Crystal, Space group, Theory, Result
monoclinic Ca₂Au, C2/m, r²SCAN, fraction of daylight transmitted by a 10-nm-thick film 55 %; hyperbolic bandwidth 0.00 eV; absorptive part ε_2 of the interband dielectric function averaged from 800 to 2500 nm 32
tetragonal Cs₂AgF₄, I4/mmm, r²SCAN, fraction of daylight transmitted by a 10-nm-thick film 98 %; hyperbolic bandwidth 0.47 eV; absorptive part ε_2 of the interband dielectric function averaged from 800 to 2500 nm 1.6
BaSr, P-6m2, r²SCAN, fraction of daylight transmitted by a 10-nm-thick film 38 %; hyperbolic bandwidth 0.00 eV; absorptive part ε_2 of the interband dielectric function averaged from 800 to 2500 nm 20
Ca2BiSb2, P4/mbm, r²SCAN+rVV10, fraction of daylight transmitted by a 10-nm-thick film 29 %; hyperbolic bandwidth 0.00 eV; absorptive part ε_2 of the interband dielectric function averaged from 800 to 2500 nm 31
Ca4SiP, I41/amd, r²SCAN, fraction of daylight transmitted by a 10-nm-thick film 58 %; hyperbolic bandwidth 0.00 eV; absorptive part ε_2 of the interband dielectric function averaged from 800 to 2500 nm 0.53
tetragonal Li₄RhH₅, I4/mmm, r²SCAN, fraction of daylight transmitted by a 10-nm-thick film 80 %; hyperbolic bandwidth 0.00 eV; absorptive part ε_2 of the interband dielectric function averaged from 800 to 2500 nm 7.3
hexagonal CaPd₄Al₆, P6̄m2, r²SCAN, fraction of daylight transmitted by a 10-nm-thick film 34 %; hyperbolic bandwidth 0.00 eV; absorptive part ε_2 of the interband dielectric function averaged from 800 to 2500 nm 55
tetragonal MgZr₃N₄, I4/mmm, r²SCAN, fraction of daylight transmitted by a 10-nm-thick film 68 %; hyperbolic bandwidth 0.42 eV; absorptive part ε_2 of the interband dielectric function averaged from 800 to 2500 nm 2.0
monoclinic Ba₂SrYSe₄, P2/m, r²SCAN+rVV10, fraction of daylight transmitted by a 10-nm-thick film 95 %; hyperbolic bandwidth 0.00 eV; absorptive part ε_2 of the interband dielectric function averaged from 800 to 2500 nm 0.65
orthorhombic BaCa₁₀Mg₂, Fmmm, r²SCAN, fraction of daylight transmitted by a 10-nm-thick film 64 %; hyperbolic bandwidth 0.00 eV; absorptive part ε_2 of the interband dielectric function averaged from 800 to 2500 nm 24
La2NS, R-3m, r²SCAN, fraction of daylight transmitted by a 10-nm-thick film 90 %; hyperbolic bandwidth 0.00 eV; absorptive part ε_2 of the interband dielectric function averaged from 800 to 2500 nm 11
cubic Ca₂Rh, Fm3̄m, r²SCAN, fraction of daylight transmitted by a 10-nm-thick film 35 %; absorptive part ε_2 of the interband dielectric function averaged from 800 to 2500 nm 10
Ba3Nb2O7, Cmmm, r²SCAN+rVV10, fraction of daylight transmitted by a 10-nm-thick film 96 %; hyperbolic bandwidth 0.51 eV; absorptive part ε_2 of the interband dielectric function averaged from 800 to 2500 nm 7.2
tetragonal Ca₂RhAuN, P4/mmm, r²SCAN, fraction of daylight transmitted by a 10-nm-thick film 32 %; hyperbolic bandwidth 0.39 eV; absorptive part ε_2 of the interband dielectric function averaged from 800 to 2500 nm 13
rhombohedral ErHCl, R3̄m, r²SCAN+rVV10, fraction of daylight transmitted by a 10-nm-thick film 49 %; hyperbolic bandwidth 0.23 eV; absorptive part ε_2 of the interband dielectric function averaged from 800 to 2500 nm 4.6
tetragonal K₃Ag₂Cl₆, I4/mmm, r²SCAN+rVV10, fraction of daylight transmitted by a 10-nm-thick film 91 %; hyperbolic bandwidth 1.09 eV; absorptive part ε_2 of the interband dielectric function averaged from 800 to 2500 nm 0.68